Computed values

DFT (r2SCAN) gives RuRh$_{3}$Ga$_{4}$ in P4/mmm a 4d-projected local density of states at the Fermi level per eV per ruthenium atom of 0.27, a 4d-projected local density of states at the Fermi level per eV per rhodium atom of 0.29, a 4s-projected local density of states at the Fermi level per eV per gallium atom of 0.027 and a 4p-projected local density of states at the Fermi level per eV per gallium atom of 0.077.
r2SCAN+rVV10 gives Pt$_{3}$RhSe$_{8}$ in R$\bar{3}$m a 5d-projected local density of states at the Fermi level per eV per platinum atom of 0.13, a 4d-projected local density of states at the Fermi level per eV per rhodium atom of 0.46 and a 4p-projected local density of states at the Fermi level per eV per selenium atom of 0.35.
DFT (r2SCAN) predicts that Zr$_{3}$PdAl$_{3}$Si$_{2}$ in P$\bar{6}$2m has a 4d-projected local density of states at the Fermi level per eV per zirconium atom of 1.25, a 4d-projected local density of states at the Fermi level per eV per palladium atom of 0.18, a 3p-projected local density of states at the Fermi level per eV per aluminum atom of 0.17 and a 3p-projected local density of states at the Fermi level per eV per silicon atom of 0.12.
r2SCAN+rVV10 predicts that Y$_{6}$IrAs$_{2}$ in P$\bar{6}$2m has a 4d-projected local density of states at the Fermi level per eV per yttrium atom of 0.43, a 5d-projected local density of states at the Fermi level per eV per iridium atom of 0.16, a 4s-projected local density of states at the Fermi level per eV per arsenic atom of 0.007 and a 4p-projected local density of states at the Fermi level per eV per arsenic atom of 0.049.
DFT (r2SCAN) predicts that Ti$_{4}$C$_{2}$PS in P$\bar{6}$m2 has a 3d-projected local density of states at the Fermi level per eV per titanium atom of 0.67, a 2p-projected local density of states at the Fermi level per eV per carbon atom of 0.058, a 3p-projected local density of states at the Fermi level per eV per phosphorus atom of 0.19 and a 3p-projected local density of states at the Fermi level per eV per sulfur atom of 0.060.
r2SCAN+rVV10 gives Y$_{5}$Ge$_{2}$Bi$_{2}$ in Cmce a 4d-projected local density of states at the Fermi level per eV per yttrium atom of 1.09, a 4s-projected local density of states at the Fermi level per eV per germanium atom of 0.005, a 4p-projected local density of states at the Fermi level per eV per germanium atom of 0.068, a 6s-projected local density of states at the Fermi level per eV per bismuth atom of 0.007 and a 6p-projected local density of states at the Fermi level per eV per bismuth atom of 0.068.
DFT (r2SCAN) gives Sr$_{2}$IrPt$_{3}$Si$_{4}$ in P$\bar{4}$m2 a 4d-projected local density of states at the Fermi level per eV per strontium atom of 0.36, a 5d-projected local density of states at the Fermi level per eV per iridium atom of 0.46, a 5d-projected local density of states at the Fermi level per eV per platinum atom of 0.22 and a 3p-projected local density of states at the Fermi level per eV per silicon atom of 0.32.
DFT (r2SCAN) gives Pd2PtGa in Fmmm a 4d-projected local density of states at the Fermi level per eV per palladium atom of 0.44, a 5d-projected local density of states at the Fermi level per eV per platinum atom of 0.87, a 4s-projected local density of states at the Fermi level per eV per gallium atom of 0.11 and a 4p-projected local density of states at the Fermi level per eV per gallium atom of 0.20.
DFT (r2SCAN) gives La$_{3}$Ag$_{9}$Au$_{2}$ in Immm a 5d-projected local density of states at the Fermi level per eV per lanthanum atom of 1.08, a 4f-projected local density of states at the Fermi level per eV per lanthanum atom of 0.14, a 4d-projected local density of states at the Fermi level per eV per silver atom of 0.041 and a 5d-projected local density of states at the Fermi level per eV per gold atom of 0.061.
DFT (r2SCAN) gives La$_{2}$IrAgGa in P2$_{1}$/m a 5d-projected local density of states at the Fermi level per eV per lanthanum atom of 0.87, a 4f-projected local density of states at the Fermi level per eV per lanthanum atom of 0.099, a 5d-projected local density of states at the Fermi level per eV per iridium atom of 0.30, a 4d-projected local density of states at the Fermi level per eV per silver atom of 0.054, a 4s-projected local density of states at the Fermi level per eV per gallium atom of 0.050 and a 4p-projected local density of states at the Fermi level per eV per gallium atom of 0.71.
DFT (r2SCAN) gives SrIrIn4 in Cmcm a 4d-projected local density of states at the Fermi level per eV per strontium atom of 0.41, a 5d-projected local density of states at the Fermi level per eV per iridium atom of 0.46, a 5s-projected local density of states at the Fermi level per eV per indium atom of 0.052 and a 5p-projected local density of states at the Fermi level per eV per indium atom of 0.34.
DFT (r2SCAN) gives CoNiSb$_{4}$ in P2/m a 3d-projected local density of states at the Fermi level per eV per cobalt atom of 0.29, a 3d-projected local density of states at the Fermi level per eV per nickel atom of 0.15, a 5s-projected local density of states at the Fermi level per eV per antimony atom of 0.023 and a 5p-projected local density of states at the Fermi level per eV per antimony atom of 0.24.
DFT (r2SCAN) predicts that Sr5PtAg2 in C2/c has a 4d-projected local density of states at the Fermi level per eV per strontium atom of 0.55, a 5d-projected local density of states at the Fermi level per eV per platinum atom of 0.059 and a 4d-projected local density of states at the Fermi level per eV per silver atom of 0.018.
DFT (r2SCAN) predicts that LiPdPtGa in I$\bar{4}$m2 has a 4d-projected local density of states at the Fermi level per eV per palladium atom of 0.13, a 5d-projected local density of states at the Fermi level per eV per platinum atom of 0.14, a 4s-projected local density of states at the Fermi level per eV per gallium atom of 0.052 and a 4p-projected local density of states at the Fermi level per eV per gallium atom of 0.29.
DFT (r2SCAN) gives Sc3HfIn4 in Pmma a 3d-projected local density of states at the Fermi level per eV per scandium atom of 0.80, a 5d-projected local density of states at the Fermi level per eV per hafnium atom of 0.77, a 5s-projected local density of states at the Fermi level per eV per indium atom of 0.019 and a 5p-projected local density of states at the Fermi level per eV per indium atom of 0.17.
DFT (r2SCAN) predicts that CuAu$_{14}$Sb in Amm2 has a 3d-projected local density of states at the Fermi level per eV per copper atom of 0.11, a 5d-projected local density of states at the Fermi level per eV per gold atom of 0.10, a 5s-projected local density of states at the Fermi level per eV per antimony atom of 0.092 and a 5p-projected local density of states at the Fermi level per eV per antimony atom of 0.55.
DFT (r2SCAN) predicts that Zr$_{3}$MoRh$_{2}$ in P$\bar{3}$m1 has a 4d-projected local density of states at the Fermi level per eV per zirconium atom of 0.47, a 4d-projected local density of states at the Fermi level per eV per molybdenum atom of 0.42 and a 4d-projected local density of states at the Fermi level per eV per rhodium atom of 0.57.
r2SCAN+rVV10 predicts that CaBi5 in Cmmm has a 3d-projected local density of states at the Fermi level per eV per calcium atom of 0.20, a 6s-projected local density of states at the Fermi level per eV per bismuth atom of 0.025 and a 6p-projected local density of states at the Fermi level per eV per bismuth atom of 0.44.
DFT (r2SCAN) predicts that Y2Ni4ZnSn3 in P-4m2 has a 4d-projected local density of states at the Fermi level per eV per yttrium atom of 0.82, a 3d-projected local density of states at the Fermi level per eV per nickel atom of 0.65, a 3d-projected local density of states at the Fermi level per eV per zinc atom of 0.014, a 5s-projected local density of states at the Fermi level per eV per tin atom of 0.037 and a 5p-projected local density of states at the Fermi level per eV per tin atom of 0.41.
DFT (r2SCAN) predicts that Mn4Pd5Pt4 in I4/m has a 3d-projected local density of states at the Fermi level per eV per manganese atom of 0.19, a 4d-projected local density of states at the Fermi level per eV per palladium atom of 0.58 and a 5d-projected local density of states at the Fermi level per eV per platinum atom of 0.66.
DFT (r2SCAN) predicts that Sc$_{3}$Co$_{2}$Si$_{3}$ in Cmcm has a 3d-projected local density of states at the Fermi level per eV per scandium atom of 0.42, a 3d-projected local density of states at the Fermi level per eV per cobalt atom of 0.58 and a 3p-projected local density of states at the Fermi level per eV per silicon atom of 0.17.
DFT (r2SCAN) predicts that La$_{2}$Ir$_{2}$Si$_{2}$B in C2/m has a 5d-projected local density of states at the Fermi level per eV per lanthanum atom of 0.46, a 4f-projected local density of states at the Fermi level per eV per lanthanum atom of 0.082, a 5d-projected local density of states at the Fermi level per eV per iridium atom of 0.31, a 3p-projected local density of states at the Fermi level per eV per silicon atom of 0.22 and a 2p-projected local density of states at the Fermi level per eV per boron atom of 0.13.
DFT (r2SCAN) predicts that CaMg9Au3 in C2/m has a 3d-projected local density of states at the Fermi level per eV per calcium atom of 0.97 and a 5d-projected local density of states at the Fermi level per eV per gold atom of 0.070.